Simulation summary

formula & space group & case & theory & remark & result & expt. \\
\hline
hexagonal Ni$_6$MgAs$_4$ & P-6m2 & - & PBEsol+DMFT & - & electronic heat capacity coefficient 15.88 mJ/(mol K²) & - \\
C15 Mg$_2$La & - & spin-orbit: if heavy & r²SCAN with the coupling to phonons & - & r2SCAN electronic specific heat coefficient γ, including any spin-orbit correction 8.03 mJ/(mol K²) & Sommerfeld coefficient = 12.69 mJ/(mol K²) \\
tetragonal ZrTiGe & I4/mmm & - & PBEsol+DMFT & - & electronic heat capacity coefficient 4.749 mJ/(mol K²) & - \\
YTiS3 & Pnma & - & r2SCAN & - & E_above_hull 43 meV/atom; E$_{coh}$ per atom 5.52 eV atom⁻¹; DOS at E$_F$ 0.15 per eV per atom; band value of the electronic specific heat coefficient 1.70 mJ/(mol K²); theoretical density 3.90 g cm⁻³ & - \\
non-crystalline Fe$_{0.7}$Hf$_{0.2}$W$_{0.1}$ & - & - & r2SCAN & a learned potential made the glass; some cells are partly ordered & phonon contribution to the entropy at room temperature 4.02 k_B per atom; zero-point energy 32.1 meV/atom & - \\
trigonal InNi$_2$AgSb & P3m1 & - & PBEsol+DMFT & - & electronic heat capacity coefficient 5.195 mJ/(mol K²) & - \\
hexagonal Sn$_2$PtLa$_6$ & P-62m & - & r2SCAN & - & E_above_hull 32 meV/atom; E$_{coh}$ per atom 4.76 eV atom⁻¹; DOS at E$_F$ 0.90 per eV per atom; band value of the electronic specific heat coefficient 19.17 mJ/(mol K²); theoretical density 7.24 g cm⁻³; energy of formation including the spin-orbit interaction -0.779 eV atom⁻¹ & - \\
cubic Mg$_{23}$Th$_6$ & Fm-3m & - & r2SCAN & - & vibrational entropy at 50 K 125 J/(mol K); vibrational entropy at 100 K 351 J/(mol K); vibrational entropy at 200 K 734 J/(mol K); vibrational entropy at 298 K 995 J/(mol K); vibrational entropy at 600 K 1485 J/(mol K); vibrational entropy at 1000 K 1850 J/(mol K) & - \\
orthorhombic Cd$_2$SiS$_4$ & Pnma & temperature: 300 & self-consistent phonons (a learned potential corrected by r²SCAN+rVV10, on DFT's structure as the potential relaxed it when warm) & - & SCPH vibrational entropy S$_{vib}$ at room temperature (r2SCAN-corrected potential) 217.0 J/(mol K); temperature above which the structure is dynamically stable by SCPH with a machine-learning potential corrected to r2SCAN 0.0 K; anharmonicity measure σ^A at room temperature without zero-point motion (SCPH, r2SCAN-corrected potential) 0.23 & - \\
ScFeAl4 & Pmma & - & r2SCAN & - & E_above_hull 91 meV/atom; E$_{coh}$ per atom 4.18 eV atom⁻¹; DOS at E$_F$ 0.37 per eV per atom; band value of the electronic specific heat coefficient 5.22 mJ/(mol K²); theoretical density 3.59 g cm⁻³ & - \\
cubic Ni$_4$HfMg & F-43m & - & PBEsol+DMFT & - & electronic heat capacity coefficient 12.366 mJ/(mol K²) & - \\
CoRh6Au & P4/mmm & - & PBEsol+DMFT & not the ground state & electronic heat capacity coefficient 64.856 mJ/(mol K²) & - \\
tetragonal CdMgTe$_2$ & P-4m2 & - & r²SCAN+rVV10 & - & vibrational entropy at 50 K 34.8 J/(mol K); vibrational entropy at 100 K 76.0 J/(mol K); vibrational entropy at 200 K 133.6 J/(mol K); vibrational entropy at 298 K 170.8 J/(mol K); vibrational entropy at 600 K 238.8 J/(mol K); vibrational entropy at 1000 K 289.6 J/(mol K) & - \\
tetragonal Al$_3$Re$_4$ & I4/mmm & - & r²SCAN, harmonic & - & edge wavenumber ratio ν$_{high}$/ν$_{low}$ for the first gap in the r2SCAN lattice vibration spectrum (1 in the absence of a gap) 1.12; r2SCAN-calculated energy of zero-point motion 43.9 meV/atom; vibrational entropy S$_{vib}$ at 298 K (r2SCAN) 179.9 J/(mol K) & - \\
hexagonal Bi$_3$Ga$_3$Zr$_{10}$ & P-62m & - & r2SCAN & - & E_above_hull 46 meV/atom; E$_{coh}$ per atom 5.04 eV atom⁻¹; DOS at E$_F$ 0.52 per eV per atom; band value of the electronic specific heat coefficient 19.7 mJ/(mol K²); theoretical density 8.24 g cm⁻³; energy of formation including the spin-orbit interaction -0.509 eV atom⁻¹ & - \\
rutile TaO$_2$ & P4$_2$/mnm & - & r2SCAN & - & E_above_hull 84 meV/atom; E$_{coh}$ per atom 7.35 eV atom⁻¹; DOS at E$_F$ 0.37 per eV per atom; band value of the electronic specific heat coefficient 2.61 mJ/(mol K²); theoretical density 10.06 g cm⁻³; energy of formation including the spin-orbit interaction -2.803 eV atom⁻¹ & density = 10 g/cm³ (tetragonal, 298 K) \\
ScHfMo4 & F-43m & - & PBEsol+DMFT & - & electronic heat capacity coefficient 11.928 mJ/(mol K²) & - \\
Ga$_5$NiIr$_6$ & - & (001)-oriented slab, ~13 Å thick ({110} of the parent cubic lattice), outermost Ga replaced by Cd & PBEsol+DMFT & - & electronic heat capacity coefficient 31.01 mJ/(mol K²) & - \\
tetragonal Co$_2$YB$_2$ & I4/mmm & - & PBEsol+DMFT & - & electronic heat capacity coefficient 3.940 mJ/(mol K²) & - \\
tetragonal AlNi$_2$Mg & P4/mmm & - & PBEsol+DMFT & - & electronic heat capacity coefficient 5.708 mJ/(mol K²) & - \\
monoclinic Ga$_2$Ag$_2$TeSe$_3$ & C2 & - & r²SCAN+rVV10 & - & vibrational entropy at 50 K 67.2 J/(mol K); vibrational entropy at 100 K 146.4 J/(mol K); vibrational entropy at 200 K 260.8 J/(mol K); vibrational entropy at 298 K 335.2 J/(mol K); vibrational entropy at 600 K 472.0 J/(mol K); vibrational entropy at 1000 K 572.8 J/(mol K) & - \\
monoclinic Nb$_2$Sc$_5$O$_{12}$ & C2/m & -1.5% (100) biaxial strain, out-of-plane dimension fixed & PBEsol+DMFT & - & electronic heat capacity coefficient 2.85 mJ/(mol K²) & - \\
orthorhombic Ga$_6$Fe$_6$Sc & Immm & - & r2SCAN & - & vibrational entropy at 50 K 25 J/(mol K); vibrational entropy at 100 K 108 J/(mol K); vibrational entropy at 200 K 269 J/(mol K); vibrational entropy at 298 K 384 J/(mol K); vibrational entropy at 600 K 601 J/(mol K); vibrational entropy at 1000 K 764 J/(mol K) & - \\
inverse perovskite SnCa$_3$O & - & - & r2SCAN & - & frequency of the lowest Γ-point optical mode (negative values denote imaginary frequencies) 119.6 cm-1; average linear CTE at room temperature 13.92 10⁻⁶/K; Gruneisen gamma at room temperature 1.494; constant-pressure heat capacity at room temperature 116.75 J/(mol K); absolute entropy at 298.15 K 152.10 J/(mol K) & - \\